According to r2SCAN meta-GGA, Sc7Hf12ZrMo4N24 (C2) has a cell volume per atom of 11 A^3/atom.
At the r2SCAN meta-GGA level, SrLaY2Ru (P4/mmm) shows a lightness (L*) of 74, a CIE 1976 a* coordinate of 1, a CIELAB b* of -7 and a colour coordinate C* (CIELAB) of 7.
At the HSE06 hybrid DFT level, a neutral Ag vacancy defect in BaSrAg2Zn2 (#164) (24-atom simulation cell, with respect to the elemental phases) (remark: doubtful: it includes the strain energy of another functional's geometry) shows a defect formation enthalpy ΔHf of 0.7 eV.
According to r2SCAN+rVV10, Pm-3m LaPd3(100) on Pnma YF3(010) has a shortest nearest-neighbor distance across the interface of 2.51 Å and a potential step due to the interface dipole of 0.14 eV.
According to r2SCAN meta-GGA, Pd8PtSb2 (#71) has an antimony electric field gradient (Vzz) of -1.20 ×10²¹ V/m², a quadrupole asymmetry parameter for antimony of 0.90, an abs(CQ) for Sb of 15.8 MHz and a highest nuclear quadrupole resonance frequency of antimony of 4.24 MHz.
At the MS-B86bl level, La at the Sr position (13-fold site) in BaSr3Zn2 (#99) (1 out of 12) (remark: doubtful: it includes the strain energy of another functional's geometry) shows a substitution energy of 0.0 eV.
According to WC, FePt2Ni (#123) ((001) biaxial strain, ε = -1.5%) has a net magnetization of 1.2 Bohr magnetons per atom.
According to r2SCAN meta-GGA, ErAgSi (P-62m) has a cell volume per atom of 19 A^3/atom.
According to PET-OMat-S (machine-learned potential), Fe at the Ru position in Ru2B3 (#194) (1 out of 16) has a substitution energy of 0.4 eV.
At the r2SCAN meta-GGA level, SiPN3 (#4) shows an average vibrational frequency of the silicon atoms of 540 1/cm, an average vibrational frequency of the phosphorus atoms of 586 1/cm and an average vibrational frequency of the nitrogen atoms of 680 1/cm.
According to r2SCAN meta-GGA, Sr2RuRhSi2 (P-4m2) has a bulk modulus K of 38 GPa.
According to r2SCAN meta-GGA, AgSn(SO4)2 (#148) has a site-averaged Sn spin moment (incl. induced contributions) of 1 μB.